First-principles data

Formula	Symmetry	Case	Functional	Bulk modulus [GPa]	measured
CsPbLaF6	Imm2	-	r²SCAN	59	-
orthorhombic TiTe3Se	Ama2, #40	-	HSE06	36	-
orthorhombic NiMnP2	Pmc2_1, #26	-	r²SCAN	92	-
rhombohedral Cu2Pt2Ge	R-3m, #166	-	r²SCAN	194	-
tetragonal Co4Mn3Ge	I4/mmm, #139	-	GGA-PBEsol	229	-
PrZnSbO	P4/nmm	-	r2SCAN+rVV10	72	-
tetragonal Al5Rh2Hf	I4/mmm, #139	-	r²SCAN	137	-
triclinic Ta4Mn2Zn3O16	P1, #1	-	r2SCAN+U	125	-
rhombohedral Ti5Si	R32, #155	-	LDA	138	-
cubic PaTl3F8	Pm-3m, #221	-	r²SCAN	39	-
tetragonal Ga4Nb2Sc	I4/mmm, #139	-	r²SCAN	130	-
monoclinic AgPdBa2	P2_1/m, #11	-	r²SCAN	27	-
orthorhombic Al2Ag3Ca	Cmmm, #65	-	r²SCAN	80	-
Nb3WS8	R3m	-	r2SCAN+rVV10	55	-
CrRh2Ir5	I4/mmm	-	r²SCAN	318	-
Ba3Pb2(BO3)3Cl	C2221	-	r²SCAN	55	-
cubic Ag6Sr12Ba	Im-3, #204	-	r²SCAN	16	-
rhombohedral hafnium diselenide (HfSe2)	R-3m, #166	-	r2SCAN+rVV10	34	-
BaLa2Ir	R-3m	on the lattice of BaLa2Co	PET-OMat-S (machine-learned potential)	22	-
tetragonal AgIrY2C	P4/mmm, #123	-	r²SCAN	123	-
rhombohedral Al6Ca10Ge9	R-3m, #166	-	r²SCAN	53	-
tetragonal In6Ni4Y	I-42m, #121	-	r²SCAN	98	-
rhombohedral SrTl2Te2	R-3m, #166	-	r2SCAN+rVV10	26	-
orthorhombic Os2LaB2	Fddd, #70	-	r²SCAN	198	-
tetragonal Al2ZnRh4Sc	P4/mmm, #123	-	r²SCAN	192	-
hexagonal WNaN2	P6_3/mmc, #194	-	r²SCAN	177	-
delafossite CuPrO2	-	-	r²SCAN	114	-
Rb4OI2	I4/mmm	-	r2SCAN+rVV10	16	-
cubic Mo2ZnO4	Fd-3m, #227	-	r2SCAN+U	169	-
tetragonal Zn11Sc	I4_1/amd, #141	-	r²SCAN	97	-
trigonal manganese(II) bromide (MnBr2)	P-3m1, #164	-	r2SCAN+U+rVV10	22	bulk modulus 18.7 GPa
LaScSi	I4/mmm	-	r²SCAN	65	-